{"compound": "Cs₂LiNd(BO₃)₂", "space_group": "Pbcm", "method": "DFT-r2SCAN", "bulk modulus [GPa]": 58}
{"compound": "Hf-Zr compound Hf₄Zr₃", "space_group": "P6₃/m", "method": "DFT-r2SCAN", "unscreened plasma energy of free electrons [eV]": 3.63, "least unscreened plasma energy over polarisations [eV]": 3.37, "lowest plasmon [eV]": 16.63, "plasmonic quality −ε1/ε2 at 633 nm": 0.01, "sunlight absorbed by an opaque piece [%]": 40, "daylight through a 10 nm film [%]": 16}
{"compound": "Nb2RuB2", "space_group": "P4/mnc", "method": "DFT-r2SCAN", "shear modulus [GPa]": 161, "Young's modulus [GPa]": 406, "Poisson ratio": 0.26, "density [g/cm³]": 8.64, "hydrostatic bulk modulus [GPa]": 283, "universal anisotropy index": 0.16}
{"compound": "Ca₄HfN₄ (calcium hafnium nitride)", "space_group": "P1̄", "system": "(22̄1) face, terminated by CaN (out of Ca₄HfN₄) over Ca₃HfN₃ (out of Ca₄HfN₄) and Ca₄HfN₄, from the bulk band edges", "method": "DFT-r2SCAN", "surface electron affinity [eV]": 1.42}